Sr6S5Se in C2/m, No. 12 was studied in HSE06, where its cell volume (24 atoms) equals 672.7 Å³. Within r2SCAN, HfNiRhIn in F-43m, No. 216 is found to have a unit-cell volume (16 atoms) of 256.8 Å³ and a volume per atom of 16.05 Å³. MoP in P63/mmc was studied in r2SCAN-L, where its conventional cell volume equals 116.9 Å³ and its number of atoms in the cell equals 8. Within r2SCAN, ScCoSn in Cm, No. 8 is found to have a cell volume V of 230.4 Å³ and a number of formula units Z of 4. Within r2SCAN, CaRuNiO6 in P312, No. 149 is found to have a cell volume of 107.2 Å³ and a number of atoms in the cell of 9. Within r2SCAN, LuAu2 in I4/mmm, No. 139 is found to have a conventional cell volume (Z = 2) of 118.8 Å³. Within MACE-MPA-0 (machine-learned potential), ScAlN2 in P3m1, No. 156 is found to have a conventional cell volume (4 atoms) of 49.73 Å³. Pt2GeSi in Pmm2, No. 25 was studied in PBE, where its conventional cell volume equals 69.55 Å³ and its number of atoms in the cell equals 4.